Calculated properties

When STe<sub>5</sub>Zn<sub>6</sub> (Cm) is calculated with r2SCAN+D3(BJ), the min. optical phonon freq. at Γ (imag. as negative) is 35.55 cm⁻¹.
We ran r²SCAN on Ba<sub>2</sub>IrAuN (barium iridium gold nitride) (P4/mmm) and found that its min. optical phonon freq. at Γ (imag. as negative) is 34.14 cm⁻¹.
We ran GGA-PBEsol on NaGaIn<sub>2</sub>Br<sub>6</sub> (sodium gallium indium bromide) (R-3) and found that its min. optical phonon freq. at Γ (imag. as negative) is 42.43 cm⁻¹, its one-third of the trace of the high-frequency dielectric tensor is 4.774 and its n<sub>∞</sub> (orientational average) is 2.185.
We ran r²SCAN on InO<sub>2</sub>Sb (P6<sub>3</sub>/mmc) and found that its min. optical phonon freq. at Γ (imag. as negative) is 41.57 cm⁻¹.
We ran PET-OMAD-S (machine-learned potential) on Ta2NbRu (P4/mmm) (-2.25% biaxial strain in the (100) plane, other dimensions held) and found that its min. optical phonon freq. at Γ (imag. as negative) is 123.0 cm⁻¹.
When CN<sub>3</sub>RuW<sub>3</sub> (Amm2) is calculated with GGA-PBEsol, the min. optical phonon freq. at Γ (imag. as negative) is -158.0 cm⁻¹.
When Br<sub>4</sub>HfI<sub>2</sub>Rb<sub>2</sub> (C2/m) ([010] axis strained uniaxially by -1.2%) is calculated with r²SCAN, the min. optical phonon freq. at Γ (imag. as negative) is 16.21 cm⁻¹, the one-third of the trace of the high-frequency dielectric tensor is 3.326 and the n<sub>∞</sub> (orientational average) is 1.824.
When Zr4Si2CN (P-3m1) is calculated with HSE, the min. optical phonon freq. at Γ (imag. as negative) is 88.03 cm⁻¹.
When intermetallic Cu<sub>4</sub>ZnAl (C2/m) is calculated with GGA-PBEsol, the min. optical phonon freq. at Γ (imag. as negative) is 123.3 cm⁻¹.
We ran r²SCAN on Hg<sub>5</sub>S<sub>2</sub>Se<sub>3</sub> (Imm2) and found that its min. optical phonon freq. at Γ (imag. as negative) is 15.05 cm⁻¹.
We ran GGA-PBEsol on BrCl<sub>3</sub>Se<sub>2</sub>Sr<sub>4</sub> (Cm) and found that its min. optical phonon freq. at Γ (imag. as negative) is 59.08 cm⁻¹, its one-third of the trace of the high-frequency dielectric tensor is 3.776 and its n<sub>∞</sub> (orientational average) is 1.943.
We ran r²SCAN on intermetallic Hf<sub>3</sub>TiPd<sub>2</sub> (P4mm) ((001) biaxial strain, ε<sub>∥</sub> = -2.4%, ε<sub>⊥</sub> = 0) and found that its min. optical phonon freq. at Γ (imag. as negative) is 68.75 cm⁻¹.
When intermetallic Hf<sub>3</sub>NbNi<sub>2</sub> (Fmm2) is calculated with HSE, the min. optical phonon freq. at Γ (imag. as negative) is 91.32 cm⁻¹.
We ran GGA-PBEsol on intermetallic Cd<sub>2</sub>LaZn<sub>3</sub> (P6/mmm) and found that its min. optical phonon freq. at Γ (imag. as negative) is 40.77 cm⁻¹.
We ran GGA-PBEsol on BaHfO<sub>8</sub>P<sub>2</sub> (P-3m1) and found that its min. optical phonon freq. at Γ (imag. as negative) is -52.07 cm⁻¹, its one-third of the trace of the high-frequency dielectric tensor is 3.075, its n<sub>∞</sub> (orientational average) is 1.754 and its n<sub>e</sub> − n<sub>o</sub> is -0.001.
We ran r²SCAN on AsGa<sub>2</sub>In<sub>2</sub>P<sub>3</sub> (P3m1) (at the lattice parameters of In<sub>2</sub>Al<sub>2</sub>AsP<sub>3</sub>) and found that its min. optical phonon freq. at Γ (imag. as negative) is 44.22 cm⁻¹.